r²SCAN run on Ca2Pd3 (Immm) finished: bulk modulus K = 79 GPa